Computed values

## Rb2Cs2PI (R-3m, rhombohedral)
DFT-LDA results
unit-cell volume (hexagonal axes): 891.5 Å³
number of formula units Z: 3

## Nb-Pt-Al compound Nb12PtAl3 (Pmmm, orthorhombic)
DFT (r2SCAN) results
unit-cell volume: 277.9 Å³
number of atoms in the cell: 16

## yttrium platinum germanide YPtGe3 (I4mm, tetragonal)
r2SCAN-L results
unit-cell volume: 197.7 Å³
number of formula units Z: 2

## TiWSi4 (F222)
PET-OMat-S (machine-learned potential) results
unit-cell volume (24 atoms): 332.9 Å³
volume per atom: 13.87 Å³

## Ru-Ag-Co compound Ru3AgCo3 (R3m, rhombohedral)
DFT (PBEsol) results
unit-cell volume (hexagonal axes): 265.1 Å³
number of atoms in the cell: 21

## U-Pt-Cu compound UPt4Cu (F-43m, cubic)
DFT (r2SCAN) results
unit-cell volume: 410.0 Å³
number of atoms in the cell: 24

## Ba-Mg compound BaMg5 (P6/mmm, hexagonal)
DFT (r2SCAN) results
unit-cell volume (6 atoms): 175.3 Å³

## CdCl2-type CoCl2 (R-3m, rhombohedral)
vdW-DF2 results
unit-cell volume (hexagonal axes, Z = 3): 203.4 Å³

## LaHI2 (P6_3/mmc, hexagonal)
PET-OMat-S+D3(BJ) (machine-learned potential) results
unit-cell volume: 231.4 Å³
number of atoms in the cell: 8

## NaZnAs (F-43m)
r2SCAN+rVV10 results
unit-cell volume: 241.3 Å³
number of formula units Z: 4

## LiSbS2 (C2/c, monoclinic)
rev-vdW-DF2 results
unit-cell volume (Z = 4): 332.5 Å³
volume per atom: 20.78 Å³

## CaMgAg3AuIn2 (Cm, monoclinic)
PET-OMat-S (machine-learned potential) results
remark: doubtful
unit-cell volume: 330.2 Å³
number of atoms in the cell: 16
volume per atom: 20.64 Å³

## Hf2ZrSnSe8 (P1)
PET-MAD-S 1.6 (machine-learned potential) results
unit-cell volume: 280.8 Å³
number of atoms in the cell: 12

## lanthanum copper neptunium sulfide La2CuNpS5 (Cmc2_1, orthorhombic)
DFT (r2SCAN) results
unit-cell volume: 812.2 Å³
number of formula units Z: 4
volume per atom: 22.56 Å³

## Sr-Cu-Sn compound SrCuSn2 (Cmcm, orthorhombic)
DFT (r2SCAN) results
unit-cell volume: 407.8 Å³
number of formula units Z: 4
volume per atom: 25.49 Å³

## SrY2Al2Ge2Te3 (R3m, rhombohedral)
r2SCAN+rVV10 results
unit-cell volume (hexagonal axes, Z = 3): 853.5 Å³